Simulation summary

ordered Sn0.125Ge0.25Si0.625 (space group #25), (100) biaxial strain, ε = -2.4%; GFN1-xTB (tight binding); wavenumber of the lowest-lying optical phonon at the Brillouin zone centre (negative if imaginary) 40.60 cm^-1
Ca2HfSnO6 (space group #14); DFT (r2SCAN); B0 169 GPa
TlGaTe2 (space group #140); DFT (r2SCAN); ΔHf -0.5 eV atom⁻¹
LiFeSnO4 (space group #62); r2SCAN+U; B0 114 GPa
Cu4PtAl5 (space group P4/mmm); EAM (force field) (remark: doubtful: it relaxed to a cell whose proportions differ from the given one's by over 8%); wavenumber of the lowest-lying optical phonon at the Brillouin zone centre (negative if imaginary) 54.02 cm^-1
Ag2CdGeTe3Se (space group #8), F_Te defect, site multiplicity 4, Wyckoff letter b, coordinates 0.12, 0.23, 0.73; DD-RSH-CAM (remark: further charges may be stable); (+/−) level relative to the valence band maximum 0.77 eV; (+/−) level's depth below the conduction band minimum 0.01 eV
HfTi4Ta (space group #12); DFT (r2SCAN); product of resistivity and electron mean free path along the least favourable axis 20.3 ×10⁻¹⁶ Ω m²
Ti6RhTe2 (space group P-62m); DFT (r2SCAN); Ti 3d projected DOS at the Fermi level (states/eV per Ti atom) 1.07; Rh 4d projected DOS at the Fermi level (states/eV per Rh atom) 0.25; Te 5s projected DOS at the Fermi level (states/eV per Te atom) 0.007; Te 5p projected DOS at the Fermi level (states/eV per Te atom) 0.030
orthorhombic LaLuO3; hybrid DFT (HSE06); calculated minimum direct band gap 6.40 eV; vs experiment: optical gap 5.6 eV (perovskite)
Mg2Ga2Se4S (space group #164); full matrix elements in PBEsol, on HSE06's bands; full-matrix-element hole mobility 23 cm²/(V s)
beta-Bi2Ti4O11; DFT (r2SCAN); Δa/a (%) per 1% ΔV/V 0.45; relative change in lattice constant b (%) for a volume expansion of 1% 0.11; per cent change in c-axis length for a unit-cell volume change of 1 per cent 0.46
ordered Hf0.75Ti0.25RhSi (space group #6); DFT (PBEsol); ΔHf -1.1 eV atom⁻¹